{"compound": "As2 Ni8 Si1", "space_group": "C2/m", "method": "DFT-r2SCAN", "elastic stiffness constant C44 [GPa]": 65.0, "elastic stiffness constant C55 [GPa]": 29.7, "elastic stiffness constant C66 [GPa]": 58.5, "elastic stiffness constant C15 [GPa]": -21.5, "elastic stiffness constant C25 [GPa]": 19.3, "elastic stiffness constant C35 [GPa]": 22.0}
{"compound": "PdAu5", "space_group": "Cmmm", "method": "DFT-r2SCAN", "elastic stiffness constant C11 [GPa]": 179, "elastic stiffness constant C12 [GPa]": 149, "elastic stiffness constant C13 [GPa]": 141, "elastic stiffness constant C22 [GPa]": 177, "elastic stiffness constant C23 [GPa]": 153, "elastic stiffness constant C33 [GPa]": 182}
{"compound": "Cr1 Cu1 S3 Sr1", "space_group": "P21/m", "method": "DFT-r2SCAN", "elastic stiffness constant C46 [GPa]": -1.2}
{"compound": "KCeCl5", "space_group": "C2/c", "method": "r2SCAN+rVV10", "elastic stiffness constant C44 [GPa]": 7.0, "elastic stiffness constant C55 [GPa]": 12.0, "elastic stiffness constant C66 [GPa]": 3.7, "elastic stiffness constant C15 [GPa]": 0.4, "elastic stiffness constant C25 [GPa]": -4.6, "elastic stiffness constant C35 [GPa]": -9.8}
{"compound": "La6 Rh1 Zn5", "space_group": "Immm", "method": "DFT-r2SCAN", "elastic stiffness constant C11 [GPa]": 88.0, "elastic stiffness constant C12 [GPa]": 41.2, "elastic stiffness constant C13 [GPa]": 32.8, "elastic stiffness constant C22 [GPa]": 79.4, "elastic stiffness constant C23 [GPa]": 42.3, "elastic stiffness constant C33 [GPa]": 91.5}
{"compound": "Ca2InAlO5", "space_group": "Cmc21", "method": "DFT-r2SCAN", "elastic stiffness constant C11 [GPa]": 252, "elastic stiffness constant C12 [GPa]": 95.4, "elastic stiffness constant C13 [GPa]": 31.2, "elastic stiffness constant C22 [GPa]": 275, "elastic stiffness constant C23 [GPa]": 110, "elastic stiffness constant C33 [GPa]": 104}
{"compound": "Ca1 Ga1 Pt1 Zn2", "space_group": "Imm2", "method": "DFT-r2SCAN", "elastic stiffness constant C44 [GPa]": 21.6, "elastic stiffness constant C55 [GPa]": 23.9, "elastic stiffness constant C66 [GPa]": 26.2}
{"compound": "S2 Sn1 Sr1", "space_group": "Pmn21", "method": "r2SCAN+rVV10", "elastic stiffness constant C44 [GPa]": 16.5, "elastic stiffness constant C55 [GPa]": 49.5, "elastic stiffness constant C66 [GPa]": 16.5}
{"compound": "Al2 Ga4 Mg3", "space_group": "C2/m", "method": "DFT-r2SCAN", "elastic stiffness constant C44 [GPa]": 14.7, "elastic stiffness constant C55 [GPa]": 27.0, "elastic stiffness constant C66 [GPa]": 23.2, "elastic stiffness constant C15 [GPa]": -8.0, "elastic stiffness constant C25 [GPa]": -9.7, "elastic stiffness constant C35 [GPa]": -2.0}
{"compound": "rhombohedral lithium iron(III) phosphate", "method": "r2SCAN+U", "elastic stiffness constant C15 [GPa]": 4.2}
{"compound": "Ca3 Mg2 Zn7", "space_group": "R-3m", "method": "DFT-r2SCAN", "elastic stiffness constant C11 [GPa]": 97.5, "elastic stiffness constant C12 [GPa]": 29.7, "elastic stiffness constant C13 [GPa]": 25.5, "elastic stiffness constant C33 [GPa]": 117, "elastic stiffness constant C44 [GPa]": 27.6, "elastic stiffness constant C14 [GPa]": 1.8}
{"compound": "Ag1 Er1 O8 W2", "space_group": "C2/m", "method": "DFT-r2SCAN", "elastic stiffness constant C46 [GPa]": 5.6}
{"compound": "Al8 Ga3", "space_group": "C2/m", "method": "DFT-r2SCAN", "elastic stiffness constant C44 [GPa]": 28.0, "elastic stiffness constant C55 [GPa]": 22.9, "elastic stiffness constant C66 [GPa]": 33.6, "elastic stiffness constant C15 [GPa]": -2.3, "elastic stiffness constant C25 [GPa]": 0.2, "elastic stiffness constant C35 [GPa]": -2.8}
{"compound": "Eu6NpO12", "space_group": "R-3", "method": "DFT-r2SCAN", "elastic stiffness constant C11 [GPa]": 227, "elastic stiffness constant C12 [GPa]": 112, "elastic stiffness constant C13 [GPa]": 82.1, "elastic stiffness constant C33 [GPa]": 230, "elastic stiffness constant C44 [GPa]": 58.6, "elastic stiffness constant C14 [GPa]": -5.4}
{"compound": "Pt6GaBi", "space_group": "P4/mmm", "method": "DFT-r2SCAN", "elastic stiffness constant C11 [GPa]": 240, "elastic stiffness constant C12 [GPa]": 183, "elastic stiffness constant C13 [GPa]": 183, "elastic stiffness constant C33 [GPa]": 249, "elastic stiffness constant C44 [GPa]": 55.1, "elastic stiffness constant C66 [GPa]": 44.5}
{"compound": "Ba2 N2 Ni1", "space_group": "I4/mmm", "method": "DFT-r2SCAN", "elastic stiffness constant C11 [GPa]": 103, "elastic stiffness constant C12 [GPa]": 38.3, "elastic stiffness constant C13 [GPa]": 43.8, "elastic stiffness constant C33 [GPa]": 128, "elastic stiffness constant C44 [GPa]": 16.6, "elastic stiffness constant C66 [GPa]": 39.2}
{"compound": "C2H2N6", "space_group": "P21/c", "method": "r2SCAN+rVV10", "elastic stiffness constant C11 [GPa]": 24.9, "elastic stiffness constant C12 [GPa]": 6.5, "elastic stiffness constant C13 [GPa]": 17.0, "elastic stiffness constant C22 [GPa]": 123, "elastic stiffness constant C23 [GPa]": 28.0, "elastic stiffness constant C33 [GPa]": 49.2}
{"compound": "ordered Cd0.5Zn0.5Te", "space_group": "Cm", "method": "r2SCAN+rVV10", "elastic stiffness constant C11 [GPa]": 80.2, "elastic stiffness constant C12 [GPa]": 27.2, "elastic stiffness constant C13 [GPa]": 34.0, "elastic stiffness constant C22 [GPa]": 74.7, "elastic stiffness constant C23 [GPa]": 36.9, "elastic stiffness constant C33 [GPa]": 72.5}
{"compound": "ordered Cd0.125Zn0.875Se", "space_group": "F-43m", "method": "DFT-r2SCAN", "elastic stiffness constant C11 [GPa]": 85.4, "elastic stiffness constant C12 [GPa]": 51.9, "elastic stiffness constant C44 [GPa]": 37.3}
{"compound": "Co1 Pt1 W1", "space_group": "Imm2", "method": "DFT-r2SCAN", "elastic stiffness constant C11 [GPa]": 447, "elastic stiffness constant C12 [GPa]": 219, "elastic stiffness constant C13 [GPa]": 135, "elastic stiffness constant C22 [GPa]": 367, "elastic stiffness constant C23 [GPa]": 250, "elastic stiffness constant C33 [GPa]": 458}
{"compound": "Pb1 S3", "space_group": "P21/m", "method": "r2SCAN+rVV10", "elastic stiffness constant C44 [GPa]": 19.4, "elastic stiffness constant C55 [GPa]": 6.9, "elastic stiffness constant C66 [GPa]": 15.2, "elastic stiffness constant C15 [GPa]": -0.4, "elastic stiffness constant C25 [GPa]": -3.6, "elastic stiffness constant C35 [GPa]": -2.0}
{"compound": "Cl4 F6 Ir1", "space_group": "P21/c", "method": "r2SCAN+rVV10", "elastic stiffness constant C44 [GPa]": 2.5, "elastic stiffness constant C55 [GPa]": 8.9, "elastic stiffness constant C66 [GPa]": 4.9, "elastic stiffness constant C15 [GPa]": -6.4, "elastic stiffness constant C25 [GPa]": 1.4, "elastic stiffness constant C35 [GPa]": -0.9}
{"compound": "C6H7Cl2N", "space_group": "P-1", "method": "r2SCAN+rVV10", "elastic stiffness constant C11 [GPa]": 24.4, "elastic stiffness constant C12 [GPa]": 8.8, "elastic stiffness constant C13 [GPa]": 8.9, "elastic stiffness constant C22 [GPa]": 28.4, "elastic stiffness constant C23 [GPa]": 21.3, "elastic stiffness constant C33 [GPa]": 38.2}
{"compound": "Hf2 N2 O1", "space_group": "P1", "method": "DFT-r2SCAN", "elastic stiffness constant C45 [GPa]": 6.1, "elastic stiffness constant C46 [GPa]": 0.6, "elastic stiffness constant C56 [GPa]": 0.4}
{"compound": "Ag1 Th2", "space_group": "I4/mcm", "method": "DFT-r2SCAN", "elastic stiffness constant C11 [GPa]": 110, "elastic stiffness constant C12 [GPa]": 61.6, "elastic stiffness constant C13 [GPa]": 56.9, "elastic stiffness constant C33 [GPa]": 101, "elastic stiffness constant C44 [GPa]": 30.6, "elastic stiffness constant C66 [GPa]": 18.7}
{"compound": "Ga1 Pd2 Pt1", "space_group": "Fmmm", "method": "DFT-r2SCAN", "elastic stiffness constant C11 [GPa]": 222, "elastic stiffness constant C12 [GPa]": 167, "elastic stiffness constant C13 [GPa]": 164, "elastic stiffness constant C22 [GPa]": 245, "elastic stiffness constant C23 [GPa]": 154, "elastic stiffness constant C33 [GPa]": 242}
{"compound": "Gd4 Hf3 O12", "space_group": "P-1", "method": "DFT-r2SCAN", "elastic stiffness constant C24 [GPa]": 7.3, "elastic stiffness constant C25 [GPa]": -5.8, "elastic stiffness constant C26 [GPa]": -3.3, "elastic stiffness constant C34 [GPa]": 3.8, "elastic stiffness constant C35 [GPa]": 22.3, "elastic stiffness constant C36 [GPa]": -12.2}
{"compound": "LiBC2O4F2", "space_group": "Cmcm", "method": "DFT-r2SCAN", "elastic stiffness constant C11 [GPa]": 52.7, "elastic stiffness constant C12 [GPa]": 6.5, "elastic stiffness constant C13 [GPa]": 9.1, "elastic stiffness constant C22 [GPa]": 49.2, "elastic stiffness constant C23 [GPa]": -0.6, "elastic stiffness constant C33 [GPa]": 36.5}
{"compound": "Al1 N1 Sc2 Y1", "space_group": "P4/mmm", "method": "DFT-r2SCAN", "elastic stiffness constant C11 [GPa]": 213, "elastic stiffness constant C12 [GPa]": 64.1, "elastic stiffness constant C13 [GPa]": 43.3, "elastic stiffness constant C33 [GPa]": 230, "elastic stiffness constant C44 [GPa]": 75.7, "elastic stiffness constant C66 [GPa]": 98.1}
{"compound": "O1 Zr4", "space_group": "Pm-3m", "method": "DFT-r2SCAN", "elastic stiffness constant C11 [GPa]": 195, "elastic stiffness constant C12 [GPa]": 98.2, "elastic stiffness constant C44 [GPa]": 84.1}
{"compound": "Nb1 Ru1 Ti1", "space_group": "Cmcm", "method": "DFT-r2SCAN", "elastic stiffness constant C11 [GPa]": 387, "elastic stiffness constant C12 [GPa]": 114, "elastic stiffness constant C13 [GPa]": 122, "elastic stiffness constant C22 [GPa]": 336, "elastic stiffness constant C23 [GPa]": 156, "elastic stiffness constant C33 [GPa]": 354}
{"compound": "W2Ni8Pt", "space_group": "C2/m", "method": "DFT-r2SCAN", "elastic stiffness constant C11 [GPa]": 417, "elastic stiffness constant C12 [GPa]": 212, "elastic stiffness constant C13 [GPa]": 139, "elastic stiffness constant C22 [GPa]": 344, "elastic stiffness constant C23 [GPa]": 200, "elastic stiffness constant C33 [GPa]": 387}